Q: What does DFT (r2SCAN) give for Ti4GeSi7 (space group I212121, no. 24)?
A: The magnetic moment is 0.00 μB per formula unit.

Q: What does r2SCAN+rVV10 give for InSn2Br5 (space group I4/mcm)?
A: The net moment per formula unit is 0.00 μB.

Q: What does r2SCAN+D4 give for Lu2SiBr2 (space group P-3m1, no. 164)?
A: The total magnetic moment is 0.00 μB/formula unit.

Q: What does r2SCAN+rVV10 give for tetragonal FeTe (remark: other calculations of this phase find no net moment)?
A: The total spin moment is 2.44 μB/formula unit.

Q: What does DFT (r2SCAN) give for CeAgPb (space group P63mc)?
A: The net moment per formula unit is 0.00 μB.

Q: What does DFT (r2SCAN) give for NbTeSe (space group R3m, no. 160) (remark: the magnetic order is undecided)?
A: The net magnetic moment is 0.9 μB/formula unit.

Task: estimate the r2SCAN+U result for VO2F (space group P31).
Answer: net moment per formula unit 0.00 μB

Q: What does r2SCAN+rVV10 give for KLiPuCl5 (space group C2/c, no. 15)?
A: The magnetic moment is 5.00 μB per formula unit.

Q: What does DFT (r2SCAN) give for CsCu2S2 (space group I4/mmm, no. 139)?
A: The total spin moment is 0.00 μB per formula unit.

Task: estimate the DFT-PBE result for VWO5 (space group Pmn21, no. 31).
Answer: magnetic moment 0.99 μB/formula unit

Task: estimate the r2SCAN+D3(BJ) result for VSeCl (space group C2/m, no. 12) (remark: doubtful: it relaxed to a cell whose proportions differ from the given one's by over 8%).
Answer: magnetic moment 2.00 μB/formula unit

Q: What does r2SCAN+rVV10 give for Ba3Th3Sb2As4 (space group P-3m1, no. 164)?
A: The net magnetic moment is 0.00 μB/formula unit.